At the r2SCAN+D3(BJ) level, a 2D sheet of monoclinic HfZr2S3Se3 (#8) (1 layer) shows a cleaving energy of 0.33 J/m². At the vdW-DF-cx level, a 2D sheet of monoclinic SnPO3F (#14) (2 layers) shows a cleaving energy of 0.47 J/m². According to PET-OMAD-S+D3(BJ) (machine-learned potential), a 2D sheet of monoclinic Hf2Zr2S7Se (#8) (2 layers) has a cleaving energy of 0.71 J/m². According to r2SCAN+rVV10, a 2D sheet of triclinic PtTeCl2 (#2) (1 layer) has a cleaving energy of 0.32 J/m². According to HSE06+D3, a sheet of CaMgP2Se6 (R3) (2 layers) has a cleaving energy of 0.19 J/m². At the r2SCAN+D3(BJ) level, a 2D sheet of monoclinic VPtSSe3 (#8) (1 layer) shows a cleaving energy of 0.45 J/m². At the HSE06+D3 level, a 2D sheet of monoclinic CaOBr (#12) (3 layers) shows a cleaving energy of 0.16 J/m². According to rVV10, a sheet of TaMoS2Se2 (Pmc21) (1 layer) has a cleaving energy of 0.46 J/m². At the r2SCAN+rVV10 level, a 2D sheet of orthorhombic CrAlSe3 (#36) (1 layer) shows a cleaving energy of 0.29 J/m². According to PET-OMAD-S+D3(BJ) (machine-learned potential), a sheet of InClBr2 (C2) (2 layers) has a cleaving energy of 0.29 J/m². According to r2SCAN+D3(BJ), a 2D sheet of rhombohedral BaPbI (#166) (2 layers) has a cleaving energy of 0.16 J/m². According to rVV10, a 2D sheet of monoclinic TiSnSSe3 (#8) (2 layers) has a cleaving energy of 0.40 J/m². According to r2SCAN+D3(BJ)-ATM, a sheet of Hf2Zr2S5Te3 (Pm) (3 layers) has a cleaving energy of 0.26 J/m². According to r2SCAN+rVV10+SOC, a 2D sheet of monoclinic Ge4SSe2Te (#6) (3 layers) has a cleaving energy of 0.49 J/m². According to r2SCAN+D3(BJ), a sheet of Hf3TiTe8 (R-3m) (1 layer) has a cleaving energy of 0.33 J/m². At the r2SCAN+D3(BJ) level, a 2D sheet of monoclinic HfSTe (#10) (1 layer) shows a cleaving energy of 0.34 J/m². At the r2SCAN+rVV10 level, a 2D sheet of monoclinic ZrWMoS6 (#8) (1 layer) shows a cleaving energy of 0.36 J/m². According to r2SCAN+D3(BJ), a 2D sheet of monoclinic HfSSe (#11) (2 layers) has a cleaving energy of 0.34 J/m². At the r2SCAN+rVV10 level, a sheet of CdBr2 (R-3m) (3 layers) shows a cleaving energy of 0.21 J/m². At the rVV10 level, a 2D sheet of monoclinic VSn2S5Se (#8) (2 layers) shows a cleaving energy of 0.36 J/m². According to rVV10, a 2D sheet of rhombohedral Li2OsCl6 (#148) (1 layer) has a cleaving energy of 0.26 J/m². According to HSE06+D3, a sheet of Zr3S3Se2Te (Cm) (1 layer) has a cleaving energy of 0.23 J/m². At the vdW-DF2 level, a 2D sheet of monoclinic TiNiSnS3 (#11) (3 layers) shows a cleaving energy of 0.48 J/m². At the rVV10 level, a 2D sheet of rhombohedral CBiO3 (#166) (2 layers) shows a cleaving energy of 0.50 J/m².